Computed values

InGaGe2O7 (Imma) was studied in PBEsol, where its Debye temperature from elastic constants equals 495.3 K.